tetragonal ThRh4B4 [P42/nmc]
functional: r²SCAN
states at Fermi level with spin-orbit coupling: 0.35 per eV per atom

ZrSiO4 (110) [I41/amd]/TiC (100) [Fm-3m]
functional: r2SCAN+rVV10
remark: this method missed its lab check
electronic permittivity of the film along the normal: 3.83

zinc-blende SiGe [F-43m], +3.6% uniaxial strain along [001]
functional: HSE
density: 3.841 g/cm³
mean distance to the nearest neighbour: 2.419 Å
shortest distance from Ge to its first shell of neighbours: 2.419 Å
longest distance from Ge to its first shell of neighbours: 2.419 Å
mean transverse strain: -0.866 %

monoclinic CaMgGe2O6 [C2/c], La_Ca defect, defect formation energy minimized over growth conditions
functional: r2SCAN with HSE06 band edges
formation energy with Fermi level at valence band top (charge +1): -3.10 eV

rhombohedral Lu2PbBr2 [R-3m]
functional: rVV10
lowest optical phonon at the zone centre (negative if imaginary): 62.69 cm⁻¹

1L-HfSe2 on a V (110) electrode
functional: r2SCAN+rVV10 with HSE06 band edges
remark: this method failed a lab check: a barrier's change between two contacts, against spectra
electron barrier: 0.211 eV
hole barrier: 0.925 eV

HfH2 on Ge(111)
functional: r2SCAN with HSE06 band edges
remark: this method failed its lab check
electron barrier: 0.55 eV
hole barrier: 0.10 eV

ScVP [Pnma]
functional: r²SCAN
volume: 15.2 Å³ per atom